| compound | symmetry | case | functional | remark | defect formation enthalpy ΔHf [eV] |
|---|---|---|---|---|---|
| Ge6Si5C3 | Cm | neutral C-on-Ge antisite (site 3 of 6), 28-atom cell, from the pure elements | MACE-MPA-0 (machine-learned potential) | doubtful: it relaxed to a cell whose proportions differ from the given one's by over 8% | 1.2 |
| AlMg4Ca5 | P4/mmm | neutral calcium vacancy defect (site 1 of 3), 40-atom cell, from the pure elements | DFT-LDA | doubtful: it includes the strain energy of another functional's geometry | 1.5 |
| Al6Ni3CoRu2 | P3m1 | neutral aluminum-on-nickel antisite defect (site 1 of 3), 36-atom cell, from the pure elements | SOGGA | doubtful: it includes the strain energy of another functional's geometry | 1.2 |
| zinc carbodiimide | R-3m | neutral zinc vacancy defect, 32-atom cell, from the pure elements | HSE | doubtful: it includes the strain energy of another functional's geometry | 4.8 |
| SrAg2GaGe | I4mm | neutral Ge interstitial, 25-atom cell, from the pure elements | HSE | doubtful: it includes the strain energy of another functional's geometry | 1.7 |
| Sc2ZnAl3 | Pmm2 | neutral Zn vacancy, 36-atom cell, from the pure elements | BLYP | doubtful: it includes the strain energy of another functional's geometry | 1.1 |
| GaNb3C | Cmcm | neutral niobium vacancy defect (15-fold site), 30-atom cell, from the pure elements | r²SCAN | - | 3.8 |
| InZn3Hf2 | Fmmm | neutral hafnium-on-indium antisite defect, 36-atom cell, from the pure elements | SevenNet-l3i5 (machine-learned potential) | - | 0.8 |
| AlGa2Mn3 | Cmmm | neutral manganese vacancy defect (next to 4 Al, 4 Ga and 4 Mn), 36-atom cell, from the pure elements | GGA-PBEsol | - | 0.9 |
| Ni2CsF6 | I41/amd | neutral cesium vacancy defect, 36-atom cell, from the pure elements | GGA-PBEsol | - | 4.8 |
| Rh9NbTa2 | P4/mmm | neutral tantalum vacancy defect, Ta-rich | r²SCAN | - | 4.6 |
| NiCo2Mo | I4/mmm | neutral molybdenum-on-nickel antisite defect, 32-atom cell, from the pure elements | r²SCAN | doubtful: the cells may differ in a second way, such as a distortion that only some of them made, so their differences needn't come from the stated change | 0.6 |